Computed values

SrThSb (I4/mmm)
functional: r2SCAN+rVV10
volume of the unit cell: 400.6 Å³
number of atoms in the cell: 12